Simulation summary

DFT-r2SCAN predicts that SrCaCuGeSi2 (Fmmm) has an absorption of a small sphere in water (400 to 700 nm) of 10 μm²/μm³ and an absorption of a small sphere in water (700 to 1350 nm) of 5.8 μm²/μm³.

DFT-r2SCAN gives PdAg2Zn4 (P2/m, #10) an elastic constant (C46) of 2.7 GPa.